Computed values

When H at an interstitial site (H<sub>i</sub>) in normal spinel MgIn<sub>2</sub>S<sub>4</sub> (optimal growth conditions for forming the defect) is calculated with r2SCAN with HSE06 band edges, the formation energy with the Fermi level at midgap is 1.09 eV.
We ran r2SCAN+rVV10 with HSE06 band edges on Cd vacancy in Cd3Te2Se (Cc) (site 4a at 0.02 0.42 0.02, in the growth that favours it most) and found that its formation energy with the Fermi level at midgap is 1.37 eV.
We ran r2SCAN+rVV10 with HSE06 band edges on an In-site vacancy (VIn) in In<sub>2</sub>Te<sub>5</sub>(I) (4a position (0.01, 0.38, 0.17), optimal growth conditions for forming this defect) and found that its formation energy with the Fermi level at midgap is 1.15 eV.
We ran r2SCAN with HSE06 band edges on Ti on the Ta site (TiTa) in LiTa<sub>3</sub>O<sub>8</sub> (C2/c) (Wyckoff site 8f, x = 0.24, y = 0.09, z = 0.75, optimal growth conditions for forming this defect) and found that its formation energy with the Fermi level at midgap is 0.47 eV.
We ran r2SCAN with HSE06 band edges on a La-on-Zn antisite defect (LaZn) in double perovskite La<sub>2</sub>ZnTiO<sub>6</sub> (optimal growth conditions for forming the defect) (remark: further charges may be stable) and found that its formation energy with the Fermi level at midgap is 1.72 eV.
When Be on the B site (BeB) in Bi<sub>3</sub>(TeO<sub>6</sub>)(BO<sub>3</sub>) (P6<sub>3</sub>) (optimal growth conditions for forming the defect) is calculated with r2SCAN with HSE06 band edges (remark: further charges may be stable), the formation energy with the Fermi level at midgap is 0.53 eV.
We ran r2SCAN with HSE06 band edges on N on the P site (NP) in MgP<sub>2</sub> (P4<sub>3</sub>2<sub>1</sub>2) (8b lattice site, (x, y, z) = (0.02, 0.02, 0.63), growth limit where this defect forms most easily) and found that its formation energy with the Fermi level at midgap is 1.66 eV.
When a Mg-site vacancy (VMg) in MgBeO<sub>2</sub> (Pna2<sub>1</sub>) (optimal growth conditions for forming the defect) is calculated with r2SCAN with HSE06 band edges, the formation energy with the Fermi level at midgap is 0.91 eV.
We ran r2SCAN+rVV10 with HSE06 band edges on Sn on the As site (SnAs) in InAsSe<sub>3</sub> (Cmc2<sub>1</sub>) (optimal growth conditions for forming the defect) (remark: further charges may be stable) and found that its formation energy with the Fermi level at midgap is 0.32 eV.
When Tb on the Cd site (TbCd) in MgCdTe<sub>2</sub> (Pmc2<sub>1</sub>) (optimal growth conditions for forming the defect) is calculated with r2SCAN+rVV10 with HSE06 band edges, the formation energy with the Fermi level at midgap is 0.96 eV.
When an O-site vacancy (VO) in Sm<sub>2</sub>O<sub>2</sub>(CN<sub>2</sub>) (P-3m1) (optimal growth conditions for forming the defect) is calculated with r2SCAN with HSE06 band edges (remark: further charges may be stable), the formation energy with the Fermi level at midgap is 0.96 eV.
When Al on the Zn site (AlZn) in LaZn<sub>3</sub>As<sub>3</sub> (Pnma) (Wyckoff 4c, x = 0.05, y = 0.25, z = 0.77, in the chemical potential limit that most favors the defect) is calculated with r2SCAN with HSE06 band edges (remark: further charges may be stable), the formation energy with the Fermi level at midgap is 0.22 eV.
When F on the S site (FS) in Ba<sub>2</sub>HfSe<sub>2</sub>S<sub>2</sub> (I4/mmm) (optimal growth conditions for forming the defect) is calculated with r2SCAN+rVV10 with HSE06 band edges, the formation energy with the Fermi level at midgap is -0.50 eV.
We ran r2SCAN with HSE06 band edges on interstitial H in Cu2InGaS4 (I-4) (in the growth that favours it most) and found that its formation energy with the Fermi level at midgap is 1.70 eV.
We ran r2SCAN with HSE06 band edges on a Se-on-S antisite defect (SeS) in Ag<sub>2</sub>Al<sub>2</sub>SeS<sub>3</sub> (C2) (Wyckoff 4c, x = 0.25, y = 0.27, z = 0.7, in the chemical potential limit that most favors the defect) and found that its formation energy with the Fermi level at midgap is 0.02 eV.